Calculated properties

compound, space group, functional, unit-cell volume (14 atoms) [Å³]
monoclinic ordered Ba2Sn0.5Si0.5O4, "Pm, no. 6", OFR2, 252.2